{"formula": "CdHg5Te6", "sg": "P1", "xc": "r²SCAN", "conventional cell volume [Å³]": 390.2, "number of formula units Z": 1, "volume per atom [Å³]": 32.52}